Computed values

We ran r2SCAN meta-GGA on intermetallic Mg₆GaSn [Amm2, #38] and found that its absorption of a small sphere in water (400 to 700 nm) is 6.1 μm²/μm³ and its absorption of a small sphere in water (700 to 1350 nm) is 1.7 μm²/μm³.
When cesium lithium molybdenum oxide (CsLiMoO₄) [F-43m, #216] is calculated with r²SCAN shifted to the HSE06 gap, the onset of direct absorption at 10 per μm is 6.12 eV, the direct absorption at 589 nm is 0.00 per μm and the efficiency of an ideal solar cell 0.5 μm thick by direct absorption is 0.0 %.